Compound  Method  Remark  Result
Cu(110)/1L PtSe<sub>2</sub> junction  r2SCAN+rVV10  -  unrelaxed work of separation W<sub>sep</sub> 1.28 J/m2; monolayer–substrate separation 2.08 Å; WF of the contact 4.52 eV; vacuum-level shift ΔE<sub>vac</sub> upon sheet adsorption 0.344 eV
TiSe<sub>2</sub>/1L ZrSe<sub>3</sub> junction  r2SCAN+rVV10  -  unrelaxed work of separation W<sub>sep</sub> 0.276 J/m2; monolayer–substrate separation 3.43 Å; WF of the contact 5.53 eV; vacuum-level shift ΔE<sub>vac</sub> upon sheet adsorption -0.174 eV
Ni(111)/1L Bi<sub>2</sub>Se<sub>3</sub> junction  r2SCAN+rVV10  -  unrelaxed work of separation W<sub>sep</sub> 1.39 J/m2; monolayer–substrate separation 2.02 Å; WF of the contact 5.10 eV; vacuum-level shift ΔE<sub>vac</sub> upon sheet adsorption -0.376 eV
HfTe<sub>2</sub>/1L ZrSe<sub>2</sub> junction  r2SCAN+rVV10  -  unrelaxed work of separation W<sub>sep</sub> 0.245 J/m2; monolayer–substrate separation 3.51 Å; WF of the contact 4.86 eV; vacuum-level shift ΔE<sub>vac</sub> upon sheet adsorption 0.344 eV
Al(111)/1L GaTe junction  r2SCAN+rVV10  -  unrelaxed work of separation W<sub>sep</sub> 0.328 J/m2; monolayer–substrate separation 3.37 Å; WF of the contact 4.11 eV
ZrN(100)/1L PdSe<sub>2</sub> junction  r2SCAN+rVV10  the sheet didn't stay whole  unrelaxed work of separation W<sub>sep</sub> 3.11 J/m2; monolayer–substrate separation 2.70 Å; WF of the contact 2.17 eV; vacuum-level shift ΔE<sub>vac</sub> upon sheet adsorption 2.74 eV
Ru(0001)/1L Bi<sub>2</sub>Se<sub>3</sub> junction  r2SCAN+rVV10  -  unrelaxed work of separation W<sub>sep</sub> 1.805 J/m2; monolayer–substrate separation 2.182 Å; WF of the contact 5.144 eV; vacuum-level shift ΔE<sub>vac</sub> upon sheet adsorption -0.422 eV
NbC(100)/1L ZrS<sub>2</sub> junction  r2SCAN+rVV10  -  unrelaxed work of separation W<sub>sep</sub> 1.02 J/m2; monolayer–substrate separation 2.73 Å; WF of the contact 3.74 eV; vacuum-level shift ΔE<sub>vac</sub> upon sheet adsorption 1.47 eV
Ti(11-20)/1L WSSe (Se side down) junction  r2SCAN+rVV10  -  unrelaxed work of separation W<sub>sep</sub> 1.18 J/m2; monolayer–substrate separation 2.32 Å; WF of the contact 3.33 eV; vacuum-level shift ΔE<sub>vac</sub> upon sheet adsorption 1.33 eV
Ca<sub>2</sub>N/1L GaS junction  r2SCAN+rVV10  -  unrelaxed work of separation W<sub>sep</sub> 1.31 J/m2; monolayer–substrate separation 2.30 Å; WF of the contact 3.61 eV; vacuum-level shift ΔE<sub>vac</sub> upon sheet adsorption 0.347 eV
TaN(110)/1L h-BN junction  r2SCAN+rVV10  -  unrelaxed work of separation W<sub>sep</sub> 1.411 J/m2; monolayer–substrate separation 2.677 Å; WF of the contact 4.199 eV; vacuum-level shift ΔE<sub>vac</sub> upon sheet adsorption -0.863 eV
TaS<sub>2</sub>/1L WSi<sub>2</sub>N<sub>4</sub> junction  r2SCAN+rVV10  -  unrelaxed work of separation W<sub>sep</sub> 0.335 J/m2; monolayer–substrate separation 3.309 Å; WF of the contact 6.123 eV; vacuum-level shift ΔE<sub>vac</sub> upon sheet adsorption -0.916 eV
Al(111)/1L α-In<sub>2</sub>Se<sub>3</sub> (octahedral In down) junction  r2SCAN+rVV10  -  unrelaxed work of separation W<sub>sep</sub> 0.782 J/m2; monolayer–substrate separation 2.581 Å; WF of the contact 4.081 eV
Cu(110)/1L MoSi<sub>2</sub>N<sub>4</sub> junction  r2SCAN+rVV10  -  unrelaxed work of separation W<sub>sep</sub> 0.533 J/m2; monolayer–substrate separation 2.488 Å; WF of the contact 4.493 eV; vacuum-level shift ΔE<sub>vac</sub> upon sheet adsorption -0.988 eV
TiC(100)/1L ZrNCl junction  r2SCAN+rVV10  -  unrelaxed work of separation W<sub>sep</sub> 0.368 J/m2; monolayer–substrate separation 3.12 Å; WF of the contact 4.65 eV; vacuum-level shift ΔE<sub>vac</sub> upon sheet adsorption 0.106 eV
Co(10-10)/1L WSSe (Se side down) junction  r2SCAN+rVV10  -  unrelaxed work of separation W<sub>sep</sub> 0.928 J/m2; monolayer–substrate separation 2.31 Å; WF of the contact 4.84 eV; vacuum-level shift ΔE<sub>vac</sub> upon sheet adsorption -0.00812 eV
Au(110)/1L MoS<sub>2</sub> junction  r2SCAN+rVV10  -  unrelaxed work of separation W<sub>sep</sub> 0.773 J/m2; monolayer–substrate separation 2.466 Å; WF of the contact 5.032 eV; vacuum-level shift ΔE<sub>vac</sub> upon sheet adsorption -0.319 eV
TiS<sub>2</sub>/1L MoS<sub>2</sub> junction  r2SCAN+rVV10  -  unrelaxed work of separation W<sub>sep</sub> 0.282 J/m2; monolayer–substrate separation 3.30 Å; WF of the contact 5.98 eV; vacuum-level shift ΔE<sub>vac</sub> upon sheet adsorption -0.158 eV
Cu(110)/1L HfS<sub>2</sub> junction  r2SCAN+rVV10  -  unrelaxed work of separation W<sub>sep</sub> 1.150 J/m2; monolayer–substrate separation 2.044 Å; WF of the contact 4.496 eV; vacuum-level shift ΔE<sub>vac</sub> upon sheet adsorption 0.549 eV